Computed values

With r²SCAN+rVV10, we obtain for BaMo(PO₄)₂ (C2/m) a volume of the conventional unit cell (24 atoms) of 333.4 Å³.
Calculations on Cd₂LaNi (Cmcm) with DFT (PBEsol) yield a volume of the conventional unit cell of 334.7 Å³ and a number of atoms in the cell of 16.
Calculations on LuScCu₂Si₂ (P-6m2) with r2SCAN meta-GGA yield a volume of the conventional unit cell (6 atoms) of 97.74 Å³.
With MACE-MPA-0 (machine-learned potential), we obtain for ZrNb₂Mo₃C₆ (P2/m) a volume of the conventional unit cell of 134.1 Å³ and a number of atoms in the cell of 12.
With r2SCAN meta-GGA, we obtain for RbRaBr₃ (Pnma) a volume of the conventional unit cell of 783.4 Å³ and a number of formula units Z of 4.
With mBEEF, we obtain for Ta₂Ti₂GeSi (P4mm) a volume of the conventional unit cell (6 atoms) of 93.04 Å³.
With HSE06 hybrid DFT, we obtain for LuCuO₂ (R-3m) a volume of the conventional unit cell (hexagonal axes, 12 atoms) of 177.4 Å³.
Calculations on aluminum monophosphide (C2/m) with DFT (PBE) yield a volume of the conventional unit cell of 172.2 Å³ and a number of atoms in the cell of 8.
Calculations on HfV₃O₈ (C2/m) with PET-OMat-S (machine-learned potential) yield a volume of the conventional unit cell (24 atoms) of 261.6 Å³.
With r²SCAN+rVV10, we obtain for lead dibromide (R-3m) a volume of the conventional unit cell (hexagonal axes) of 634.7 Å³ and a number of atoms in the cell of 18.
With r²SCAN+rVV10, we obtain for NiSnBr₆ (P-31c) a volume of the conventional unit cell of 452.0 Å³, a number of formula units Z of 2 and a volume per atom of 28.25 Å³.
Calculations on ordered Ga₀.₆₂₅Sc₀.₃₇₅N (P3m1) with r2SCAN meta-GGA yield a volume of the conventional unit cell of 200.2 Å³ and a number of atoms in the cell of 16.
With rMS-RPBEl, we obtain for PtCu6 (R-3) a volume of the conventional unit cell (hexagonal axes, Z = 3) of 253.8 Å³ and a volume per atom of 12.09 Å³.
Calculations on CrPt₅ (P-62m) with HISS (remark: not the ground state) yield a volume of the conventional unit cell (Z = 1) of 90.71 Å³.
Calculations on Li₃Rh₆SiGe₂ (Immm) with TM (remark: doubtful: the cell isn't fully relaxed) yield a volume of the conventional unit cell (24 atoms) of 294.0 Å³.
With r2SCAN meta-GGA, we obtain for Fe₂MnAl (I4/mmm) a volume of the conventional unit cell (Z = 2) of 101.1 Å³.
With DFT (PBEsol), we obtain for Sn₂Ge₅C (P3m1) a volume of the conventional unit cell of 178.3 Å³, a number of atoms in the cell of 8 and a volume per atom of 22.29 Å³.
Calculations on Ti₂FeIr (P4/mmm) with mBEEF yield a volume of the conventional unit cell of 55.25 Å³ and a number of formula units Z of 1.
With DFT (PBE), we obtain for WMn₃Co₄P₄ (Pm) a volume of the conventional unit cell of 138.8 Å³ and a number of formula units Z of 1.
Calculations on Ag₅Pd (P-62m) with r²SCAN+rVV10 yield a volume of the conventional unit cell (6 atoms) of 99.17 Å³ and a volume per atom of 16.53 Å³.
Calculations on CoSi₆₄ (R-3m) with r2SCAN meta-GGA yield a volume of the conventional unit cell (hexagonal axes) of 3888 Å³ and a number of formula units Z of 3.
Calculations on Zr₂MgAl (Cmmm) with MS-PBEl yield a volume of the conventional unit cell of 165.2 Å³ and a number of formula units Z of 2.
Calculations on Mn3Co3Al2 (Pn-3m) with r2SCAN meta-GGA yield a volume of the conventional unit cell of 192.5 Å³ and a number of atoms in the cell of 16.
With r²SCAN+D4, we obtain for LuIr₃Te₆ (R-3) a volume of the conventional unit cell (hexagonal axes) of 774.6 Å³ and a number of formula units Z of 3.